According to r2SCAN, Y11Pd4Al9 [Cmmm] has a volume of the unit cell of 1085 Å³ and a number of formula units Z of 2.
At the PBE0 level, caesium metavanadate [Pbcm] (remark: it relaxed far from the starting structure) shows a cell volume V (Z = 4) of 441.0 Å³.
According to r2SCAN+D3(BJ), TaVCSe2 [P3m1] has a conventional cell volume (Z = 1) of 79.80 Å³.
According to TPSS, ytterbium orthoniobate [I41/amd] has a cell volume of 339.5 Å³, a number of formula units Z of 4 and a volume per atom of 14.15 Å³.
According to r2SCAN, ZrRhPdAg [Pmmm] has a volume of the conventional unit cell (Z = 1) of 65.05 Å³.
According to r2SCAN+D4, orthorhombic germanium(II) sulfide [Pnma] has a conventional cell volume of 170.1 Å³ and a number of formula units Z of 4.
At the optPBE-vdW level, TiNb3Mo2C3 [P3m1] shows a unit-cell volume (9 atoms) of 121.5 Å³ and a volume per atom of 13.50 Å³.
At the PET-OMat-S (machine-learned potential) level, CoCu [P63/mmc] shows a unit cell volume (4 atoms) of 45.33 Å³ and a volume per atom of 11.33 Å³.
According to r2SCAN+U, vanadium(II) oxide [Cmcm] has a conventional cell volume (Z = 8) of 160.2 Å³.
At the PET-OMat-S+D3(BJ) (machine-learned potential) level, iron diboride [Pnma] shows a cell volume (12 atoms) of 84.57 Å³.
According to PBEsol, MgCdGe2Bi3As [P1] has a unit cell volume of 250.5 Å³ and a number of formula units Z of 1.
According to MS2, LiBaB9O15 [R-3c] has a unit cell volume (hexagonal axes, Z = 6) of 1791 Å³ and a volume per atom of 11.48 Å³.
At the r2SCAN level, Mg2NiTi5N8 [R-3m] shows a cell volume V (hexagonal axes) of 459.4 Å³, a number of formula units Z of 3 and a volume per atom of 9.570 Å³.
According to PET-OMat-S (machine-learned potential), RuFe2Ni3 [P4/mmm] has a volume of the unit cell (6 atoms) of 70.01 Å³.
At the BEEF-vdW level, Ga3AlSb2PN [Pm] shows a unit cell volume (Z = 1) of 174.7 Å³.
According to PBEsol, LaPtGa2Al [Imm2] has a volume of the unit cell (10 atoms) of 196.3 Å³.
At the r2SCAN level, K4NiPdAs4 [C2/m] shows a unit cell volume of 546.4 Å³, a number of atoms in the cell of 20 and a volume per atom of 27.32 Å³.
At the GFN1-xTB (tight binding) level, zirconium(IV) selenide [P-3m1] (remark: doubtful: it relaxed to a cell whose proportions differ from the given one's by over 8%) shows a unit cell volume (Z = 1) of 73.26 Å³.
According to r2SCAN, Ca2Bi2O7 [Fd-3m] has a unit cell volume (88 atoms) of 1247 Å³.
According to r2SCAN, LaBi2GaBr3 [P4/mmm] has a unit cell volume of 239.8 Å³ and a number of atoms in the cell of 7.
At the r2SCAN level, GdCu2I5 [C2/c] shows a cell volume of 1122 Å³ and a number of atoms in the cell of 32.
At the r2SCAN level, LaNi3In6 [Pmmn] shows a unit cell volume of 402.2 Å³ and a number of atoms in the cell of 20.
At the PBE level, Ti2SiGe [Pmmm] shows a volume of the unit cell of 61.80 Å³ and a number of formula units Z of 1.
According to r2SCAN, ScIrAs [P-62m] has a cell volume V (Z = 3) of 147.7 Å³.